Simulation summary

Compound, Symmetry, Theory, a-axis hole effective mass [m₀], Hole effective mass along b [m₀], Effective mass of holes along c* [m₀]
Ag3PbF7, Cm, r²SCAN, 4.6, 32, 34